DFT results

Compound	Symmetry	System	Functional	Remark	Result
half-Heusler SnIrTa	-	-	PBEsol	-	volume 19.5 Å³/atom
GaPbTi2Zr2	I4mm	-	PBEsol	-	formation energy -0.34 eV/atom
Pt3PdNi2	P4/mmm	-	r²SCAN	-	resistivity times mean free path along worst axis 9.31 ×10⁻¹⁶ Ω m²; spin polarisation of current 19 %
Al5Sc3O12	Ia-3d	-	PBE0	-	computed least direct gap 6.67 eV; density 3.87 g/cm³; energy above competing phases 32 meV/atom
AgAuSc(1 1 0) slab	I4mm	5.0 Å film	r²SCAN+SOC	-	work function 3.91 eV
TiHf2N	Immm	-	r²SCAN	-	formation energy -1.02 eV/atom
TaNiLaSrO6	Cm	-	r²SCAN+U	-	nearest neighbours (Ta–O) 1.92 Å; nearest neighbours (Ni–O) 2.00 Å; nearest neighbours (La–O) 2.27 Å; nearest neighbours (Sr–O) 2.41 Å
Ga2Pd2La	I4/mmm	-	r²SCAN	-	volume 19.7 Å³/atom
Na2SrCeCl8	P2/m	-	r²SCAN+rVV10 shifted to the HSE06 gap	-	refractive index at long wavelengths 1.75; electronic permittivity 3.05; refractive index at 589 nm 1.85; birefringence at long wavelengths 0.045; birefringence at 589 nm 0.046; onset of direct absorption at 1 per μm 2.30 eV
Tl3PS3	R3m	-	PBEsol	doubtful	mean electronic relative permittivity 11.35; long-wavelength refractive index (mean over directions) 3.369
Ir2Sr3O7	I4/mmm	-	r²SCAN	-	log moment slope with log volume 1.19
Ca2CoAl4Ge2	I4/mmm	-	r²SCAN	-	resistivity rise at 300 K 0.40 % per K; resistivity at 77 K 3.5 μΩ cm; resistivity of 8nm wire along best of three axes at 300 K 40 μΩ cm; current weighted mean free path at 300 K 9.8 nm; Drude lifetime at 300 K 16 fs; electronic thermal conductivity by Wiedemann Franz at 300 K 22 W/(m K)
BaIBr	Pnma	-	r²SCAN+rVV10 shifted to the HSE06 gap	-	refractive index at 589 nm (along a) 2.03; refractive index at 589 nm (along b) 2.04; refractive index at 589 nm (along c) 2.03
PtCuSr3O6	C2/c	-	r²SCAN	-	bulk modulus 108 GPa
GaCo6Fe5	Immm	-	r²SCAN	-	largest atomic moment 3.09 μB; magnetisation 2.10 T; size of the spin polarisation at Fermi level 56 %; lead of parallel spins over the best other order 198 meV per magnetic atom
YAsOSe2	P4/nmm	-	r²SCAN with spin–orbit coupling	The undoped crystal's own electrons and holes change the coefficient by 10 μV/K or more up to 10¹⁸ per cm³ at 300 K, up to 10¹⁹ at 600 K and up to 10²⁰ at 900 K, and the second set's often at heavier doping and lower temperature too. Those values, of which some even have their sign reversed, hang on the gap, and on giving electrons and holes the same relaxation time. r2SCAN usually makes a gap too narrow	undoped Seebeck coefficient (a, 900 K) -58 μV/K